Ru2SrSiP [I4mm, no. 107] / r²SCAN / E_hull: 5 meV/atom / cohesive energy: 5.39 eV per atom / electronic DOS g(EF): 0.41 per eV per atom / band value of the electronic specific heat coefficient: 4.80 mJ/(mol K²) / mass density: 6.43 g/cm³
Ag2TeSe4 [Pbam, no. 55] / r2SCAN+rVV10 / E_hull: 89 meV/atom / cohesive energy: 2.79 eV per atom / electronic DOS g(EF): 0.50 per eV per atom / band value of the electronic specific heat coefficient: 8.26 mJ/(mol K²) / mass density: 6.36 g/cm³ / SOC-corrected formation energy: 0.015 eV per atom
LaPd2Al [Pnma] / r²SCAN / E_hull: 0.0 meV/atom / cohesive energy: 4.84 eV per atom / electronic DOS g(EF): 0.47 per eV per atom / band value of the electronic specific heat coefficient: 4.40 mJ/(mol K²) / mass density: 7.85 g/cm³
YAg4 [I4/m] / r²SCAN / E_hull: 15 meV/atom / cohesive energy: 3.33 eV per atom / electronic DOS g(EF): 0.36 per eV per atom / band value of the electronic specific heat coefficient: 4.20 mJ/(mol K²) / mass density: 8.96 g/cm³
NiW [P21/m, no. 11] / r²SCAN / E_hull: 107 meV/atom / cohesive energy: 6.25 eV per atom / electronic DOS g(EF): 0.84 per eV per atom / band value of the electronic specific heat coefficient: 3.94 mJ/(mol K²) / mass density: 15.43 g/cm³ / SOC-corrected formation energy: 0.077 eV per atom
PdNiSn4 [P4/mmm] / PBEsol+DMFT / coefficient of the T-linear term in the electronic heat capacity: 7.308 mJ/(mol K²)
amorphous Ge8S83Te9 / r2SCAN+rVV10 (remark: a learned potential made the glass) / vibrational entropy at 300 K: 4.07 k_B per atom / zero-point energy (ZPE): 40.3 meV/atom
ZnCu2Ta [P4mm, no. 99] / r²SCAN / E_hull: 90 meV/atom / cohesive energy: 4.29 eV per atom / electronic DOS g(EF): 0.49 per eV per atom / band value of the electronic specific heat coefficient: 4.64 mJ/(mol K²) / mass density: 11.39 g/cm³ / SOC-corrected formation energy: 0.014 eV per atom
MnTa2Se4 [C2/m] / r²SCAN / 50 K vibrational entropy: 24.5 J/(mol K) / 100 K vibrational entropy: 83.3 J/(mol K) / 200 K vibrational entropy: 179.9 J/(mol K) / 298 K vibrational entropy: 244.3 J/(mol K) / 600 K vibrational entropy: 362.6 J/(mol K) / 1000 K vibrational entropy: 451.5 J/(mol K)
FeYB [P4/nmm, no. 129], at 4 GPa / PBEsol+DMFT / coefficient of the T-linear term in the electronic heat capacity: 12.324 mJ/(mol K²)
Sn2Sc6O [Fm-3m, no. 225] / r²SCAN / E_hull: 47 meV/atom / cohesive energy: 4.84 eV per atom / electronic DOS g(EF): 0.53 per eV per atom / band value of the electronic specific heat coefficient: 11.16 mJ/(mol K²) / mass density: 4.84 g/cm³ / SOC-corrected formation energy: -1.119 eV per atom
Ca2PdZn [P21/m] / r²SCAN / E_hull: 1 meV/atom / cohesive energy: 2.95 eV per atom / electronic DOS g(EF): 0.57 per eV per atom / band value of the electronic specific heat coefficient: 5.40 mJ/(mol K²) / mass density: 4.20 g/cm³